Simulation summary

r²SCAN+rVV10 with HSE06 band edges gives Fm-3m SrS(100) on Fm-3m MgO(100) a valence offset (film less substrate) of 0.892 eV and a conduction offset (film less substrate) of -2.38 eV.
vdW-DF3-opt1 predicts that ordered Ge0.75Si0.25O2 (P2/m) has a volume of 9.0 Å³ per atom.
r²SCAN shifted to the HSE06 gap gives zinc metavanadate (P-1) a refractive index at 589 nm (at 26° from b) of 2.32, a refractive index at 589 nm (at 13° from c) of 2.34 and a refractive index at 589 nm (at 3° from a) of 2.47.
r²SCAN+D3(BJ)-ATM predicts that a two-dimensional (2D) nanosheet of ordered W0.5Mo0.5S1.5Se0.5 (Pmc21) (3 layers) has a cleavage energy of 0.35 J/m².
DFT (r2SCAN) predicts that Nb1 Ni2 Rh6 (C2/m) has a quadrupole coupling size (Ni) of 3.60 MHz and a highest NQR line (Ni) of 1.91 MHz.
DFT (r2SCAN) gives YMnSiN (P4/nmm) an electrons per atom (filled shells, Y 4d) of 1.7, a band centre from the Fermi level (filled shells, Y 4d) of -3.63 eV, an electrons per atom (filled shells, Mn 3d) of 5.9, a band centre from the Fermi level (filled shells, Mn 3d) of -2.10 eV, an electrons per atom (filled shells, Si 3p) of 2.6 and a band centre from the Fermi level (filled shells, Si 3p) of -3.78 eV.
MACE-MPA-0 (machine-learned potential) gives Zr2Se (P63/mmc) a lowest optical phonon at the zone centre (negative if imaginary) of 68.67 cm⁻¹.
DFT (r2SCAN) predicts that Mg1 Pt1 (Pm-3m) has a colour CIELAB (L*) of 85, a colour CIELAB (a*) of -1, a colour CIELAB (b*) of 1 and a colour CIELAB (C*) of 1.
hybrid DFT (HSE06) predicts that n-type carriers in Er1 F1 Na1 O4 P1 (C2/m) has a Seebeck coefficient at 300 K (doping 1e+18 per cm³) of -404 μV/K, a Seebeck coefficient at 300 K (doping 1e+19 per cm³) of -212 μV/K and a Seebeck coefficient at 300 K (doping 1e+20 per cm³) of -67 μV/K.
r²SCAN+rVV10 gives Gd2 Se5 Sn1 (Pbam) a density of 7.13 g/cm³, an energy above competing phases of 9 meV/atom and a cohesive energy of 4.71 eV/atom.
DFT (r2SCAN) gives Co1 Pd1 Sc1 Zn1 (F-43m) a states at the Fermi level per eV per atom of its element (Sc 3d) of 0.43, a states at the Fermi level per eV per atom of its element (Co 3d) of 0.28, a states at the Fermi level per eV per atom of its element (Pd 4d) of 0.073 and a states at the Fermi level per eV per atom of its element (Zn 3d) of 0.007.
r²SCAN+U+rVV10 predicts that cubic double perovskite Cs2AgFeBr6 has a nearest neighbours (Fe–Br) of 2.57 Å, a nearest neighbours (Ag–Br) of 2.79 Å and a nearest neighbours (Cs–Br) of 3.79 Å.
r²SCAN+U gives K2MnF5·H2O (P21/m) a mean field temperature of 142 K and a Curie Weiss temperature of -143 K. In experiments on K2MnF5·H2O (P21/m), the Curie-Weiss temperature is -295 K (Curie-Weiss fit, high-temperature region, magnetic susceptibility).
r²SCAN+rVV10 shifted to the HSE06 gap gives C14H16N4O3 (P-1) a refractive index at 589 nm (at 13° from a) of 1.56, a refractive index at 589 nm (at 46° from c) of 1.88 and a refractive index at 589 nm (at 31° from b) of 2.14.
DFT (r2SCAN) predicts that Ca6 Mg2 Rh1 (Fm-3m) has a unscreened plasma energy of free electrons of 3.53 eV, a lowest plasmon of 9.42 eV, a plasmonic quality −ε1/ε2 at 633 nm of 1.7, a sunlight absorbed by an opaque piece of 27 %, a daylight through a 10 nm film of 58 % and a mean interband ε2 from 800 to 2500 nm of 31.
DFT (r2SCAN) gives PtAu2Ga6 (Immm) an electrons per atom (filled shells, Pt 5d) of 8.9, a band centre from the Fermi level (filled shells, Pt 5d) of -4.11 eV, an electrons per atom (filled shells, Au 5d) of 9.5, a band centre from the Fermi level (filled shells, Au 5d) of -5.70 eV, an electrons per atom (filled shells, Ga 4s) of 1.2 and a band centre from the Fermi level (filled shells, Ga 4s) of -6.45 eV.